Calculated properties

1. Fe₄Ni₁₅Si in P4/mmm, #123: DFT-r2SCAN states at the Fermi level 0.62 per eV per atom
2. Sr₂Pt₄Zn₃Si in P4̄m2, #115: DFT-r2SCAN reflectance (450 nm) 53 %, reflectance (550 nm) 58 %, reflectance (633 nm) 61 %, reflectance (650 nm) 61 %
3. CuPtSnS₄ in Imma, #74: DFT-r2SCAN field gradient Vzz (Cu) 1.13 ×10²¹ V/m², field gradient's asymmetry (Cu) 0.41, quadrupole coupling size (Cu) 6.03 MHz, highest NQR line (Cu) 3.10 MHz, field gradient Vzz (Sn) -5.56 ×10²¹ V/m², field gradient's asymmetry (Sn) 0.10
4. Sr₂AlGa₃S₄Se₄ in Pm, #6: PET-OMat-S (machine-learned potential) energy of formation -1.2 eV/atom
5. Cs₂LiIr(CN)₆ in Fm3̄m, #225: DFT-r2SCAN computed least direct gap with spin-orbit coupling 5.85 eV
6. NbC/Cd₂SeTe(110) Schottky contact: DFT-r2SCAN interface energy 1.09 J/m²
7. BaAu₂O₄(112) [I4₁/a]/HoAuSn(110) [F4̄3m] heterojunction: r²SCAN+rVV10 with HSE06 band edges (remark: 4f levels left out) valence offset (film less substrate) -2.18 eV, conduction offset (film less substrate) 0.786 eV
8. Fe2P-type BaI₂, calculated at 300 K: r²SCAN+rVV10 frequency below which heat is carried (50%) 29 cm-1, frequency below which heat is carried (90%) 90 cm-1
9. PdPtCu₄ in Cmcm, #63: DFT-r2SCAN permittivity at 633 nm (ε1) -9.4, permittivity at 633 nm (ε2) 20
10. Hf₄NbPd₃ in P4/mmm, #123: DFT-r2SCAN states at the Fermi level 0.98 per eV per atom
11. In₂Ga₄Sn₃ in C2/m, #12: DFT-r2SCAN nearest neighbours (Ga–Ga) 2.65 Å, nearest neighbours (In–Ga) 2.87 Å, nearest neighbours (Ga–Sn) 2.88 Å
12. Cr₃Te₂S₂ in C2/m, #12: DFT-r2SCAN net moment 1.4 μB/atom
13. BaSr3Pt4Te4 in C2/m, -1% uniaxial strain along [010]: MACE-MPA-0 (machine-learned potential) energy relative to the unstrained cell 0.418 meV/atom, uniaxial stress, positive in tension -0.487 GPa
14. HfS₂ in R3̄m, #166, interstitial H (Hᵢ), growth conditions most conducive to defect formation: r²SCAN+rVV10 with HSE06 band edges (remark: further charges may be stable) formation energy with Fermi level in mid gap 0.86 eV
15. Ra₄LaIr₃O₁₂ in C2/m, #12: DFT-r2SCAN computed least direct gap 0.13 eV
16. TiNiAl₅ in R3m, #160, Zr-on-Ti substitution (Zr_Ti), 1 out of 4: DFT-PBEsol density of states within about 0.4 eV of the Fermi level 0.527 states/eV per atom